Mo4ZrN4 (I4/m, No. 87) | GGA-PBEsol | conventional cell volume 196.0 Å³ | number of formula units Z 2 | volume per atom 10.89 Å³